DFT results

r2SCAN+rVV10 gives C3H10ClNO3 [P2_12_12_1, No. 19] an E_above_hull of 99 meV per atom, a cohesive energy (E_coh) of 4.07 eV per atom and a theoretical density of 1.37 g/cc.
r2SCAN predicts that TaFe2B4 [Immm] has an elastic stiffness C11 of 572 GPa, an elastic stiffness C12 of 138 GPa, an elastic stiffness C13 of 98.2 GPa, an elastic stiffness C22 of 448 GPa, an elastic stiffness C23 of 132 GPa and an elastic stiffness C33 of 520 GPa.
r2SCAN gives MnPt2Au6 [C2/m, No. 12] a plasma frequency of 4.83 eV, an rms electron group velocity at E_F of 6.90 ×10⁵ m/s, a λ × ρ_0 of 16.0 ×10⁻¹⁶ Ω m², a minimum plasma frequency of 4.46 eV, a maximum plasma frequency of 5.24 eV and a ρλ along the most favorable axis of 14.1 ×10⁻¹⁶ Ω m².
HSE06 gives N on O's site next to N on O's site in hexagonal La2O3 [P-3m1] (remark: N_O–N_O(+4) may not be converged; a level of N_O–N_O may be missing) a transition level (4+/3+) above E_v of 1.78 eV and a transition level (4+/3+) below E_c of 3.53 eV.
r2SCAN predicts that AgSbSe [Pmn2_1, No. 31] has an E_f of -0.1 eV per atom.
r2SCAN gives TbPtSb [F-43m, No. 216] (remark: 4f levels left out) an E_above_hull of 0.0 meV per atom, a theoretical density of 11.04 g/cc and a ΔE_f with SOC of -1.356 eV per atom.
r2SCAN+rVV10 shifted to the HSE06 gap gives Cs2AuBr5 [I4mm, No. 107] a calculated onset energy in excess of the band gap E_g of 0.24 eV, an absorption threshold for vertical transitions at α = 10 μm⁻¹ of 1.76 eV, a direct-transition absorption coefficient α(589 nm) of 42 per μm and an ideal PCE at 0.5 μm absorber thickness (direct transitions only) of 23.1 %.
HSE06 gives RbGaSn [P6_3/mmc, No. 194] a calculated E_g^dir of 0.42 eV, a bandgap calculated with spin–orbit coupling (SOC) of 0.25 eV and a calculated direct gap E_g,dir with spin-orbit coupling included of 0.25 eV.
r2SCAN+rVV10 gives InSb(111)A (F-43m) grown on MoTe2(0001) (P6_3/mmc) a W_sep of 0.33 J/m2 and a minimum distance across the interface d_min of 3.55 angstrom.
r2SCANh predicts that perovskite LuGaO3 [Pnma] has a calculated E_gap of 5.7 eV.
r2SCAN gives MnAu6Zn [P4/mmm, No. 123] an E_f of -0.2 eV per atom.
r2SCAN+rVV10 with HSE06 band edges predicts that LaGaO3(110) (Pnma) contacted by MnPt(101) (P4/mmm) (remark: this method failed a lab check: a barrier's change between two metals on one substrate) has an electron Schottky barrier of 2.48 eV and a hole Schottky barrier of 3.03 eV.